Simulation summary

According to r2SCAN meta-GGA, LaYRu4Si4 (lanthanum yttrium ruthenium silicide) (P4/mmm) has a cell volume V (10 atoms) of 172.2 Å³ and a volume per atom of 17.22 Å³.

According to r2SCAN meta-GGA, TiV2Sn (Ama2) has a cell volume V of 264.8 Å³ and a number of formula units Z of 4.

At the OFR2 level, CoPt3 intermetallic (P4/mmm) shows a cell volume V (Z = 1) of 56.34 Å³.

According to GGA-PBEsol, Fe7Co5PtNi intermetallic (P4mm) has a cell volume V of 158.4 Å³ and a number of atoms in the cell of 14.

At the SevenNet-l3i5 (machine-learned potential) level, strontium aluminum niobate (Sr2AlNbO6) (I4/m) (remark: doubtful) shows a cell volume V (20 atoms) of 244.7 Å³ and a volume per atom of 12.24 Å³.

At the r2SCAN meta-GGA level, Cu3 F2 K2 Mg1 Ni1 (P4/nmm) shows a cell volume V (18 atoms) of 283.5 Å³ and a volume per atom of 15.75 Å³.

At the DFT-LDA level, zincblende cadmium selenide shows a cell volume V of 220.3 Å³ and a number of atoms in the cell of 8.

According to r2SCANh, Au1 Rb1 Se1 Te2 (C2/c) has a cell volume V of 718.5 Å³ and a number of atoms in the cell of 20.

At the r2SCAN meta-GGA level, Al1 Cu2 Ga1 S2 Te2 (C2) shows a cell volume V of 362.6 Å³, a number of atoms in the cell of 16 and a volume per atom of 22.66 Å³.

At the r2SCAN meta-GGA level, BiCuMnO6 (bismuth copper manganese oxide) (P312) shows a cell volume V of 96.12 Å³ and a number of atoms in the cell of 9.

At the r2SCAN meta-GGA level, Ru3O4 (ruthenium oxide) (P2/m) shows a cell volume V of 850.9 Å³ and a number of formula units Z of 11.

According to GGA-PBEsol, YbMn2Pb2 (I4/mmm) (remark: not the ground state) has a cell volume V of 214.9 Å³, a number of atoms in the cell of 10 and a volume per atom of 21.49 Å³.

According to GGA-PBE, Cu3In2AlO6 (C2/m) has a cell volume V of 308.7 Å³ and a number of atoms in the cell of 24.

According to PET-OMAD-S+D3(BJ) (machine-learned potential), Li2MgSnSe4 (lithium magnesium tin selenide) (P2/m) has a cell volume V of 154.0 Å³ and a number of formula units Z of 1.

According to r2SCAN meta-GGA, RbN (rubidium nitride) (Immm) has a cell volume V of 202.5 Å³ and a number of atoms in the cell of 8.

At the r2SCAN meta-GGA level, La9Ni2Sn3 intermetallic (P-3m1) shows a cell volume V of 434.1 Å³ and a number of formula units Z of 1.